La3O8Y in Cm, monoclinic; HSE; unit-cell volume (24 atoms) 354.0 Å³
AsCdGaSe in R3m, rhombohedral; HISS+SOC; volume of the unit cell (hexagonal axes, Z = 3) 301.6 Å³
In3GaO6 in R32; GGA-PBE; unit cell volume (hexagonal axes) 745.9 Å³; number of atoms in the cell 60; volume per atom 12.43 Å³
N4ThTi2 in C2/c, monoclinic; r²SCAN; unit cell volume 363.4 Å³; number of atoms in the cell 28
B4W3Y in Pmm2, orthorhombic; r²SCAN; cell volume 94.08 Å³; number of atoms in the cell 8; volume per atom 11.76 Å³
Ga5Pd in I4/mcm, tetragonal; r²SCAN; volume of the conventional unit cell 410.2 Å³; number of formula units Z 4
anyuiite (AuPb2); r²SCAN; unit cell volume (Z = 4) 314.6 Å³
Bi2GeTe4 in I-4m2, tetragonal; SevenNet-l3i5 (machine-learned potential); unit cell volume (Z = 2) 478.2 Å³
C14H36Cd2Cl8N6 in P-1, triclinic; r2SCAN+rVV10; unit cell volume 707.5 Å³; number of atoms in the cell 66; volume per atom 10.72 Å³
BaSiAs2 in C2/c; r²SCAN; cell volume V 435.2 Å³; number of atoms in the cell 16
RuB2-type B2Os; AM05; unit-cell volume 54.00 Å³; number of formula units Z 2
Pd3O8 in R-3; r²SCAN; unit cell volume (hexagonal axes) 362.8 Å³; number of atoms in the cell 33
Mo2W in P-1, triclinic; optPBE-vdW; unit cell volume 96.25 Å³; number of formula units Z 2
CaMgMo2O8 in I-4m2; r²SCAN; conventional cell volume (Z = 2) 329.0 Å³
AgCs2F6Tl in R-3m, rhombohedral; r²SCAN; volume of the conventional unit cell (hexagonal axes, 60 atoms) 1216 Å³
B2Rh3Y in P6/mmm, hexagonal; r²SCAN; unit cell volume 78.50 Å³; number of atoms in the cell 6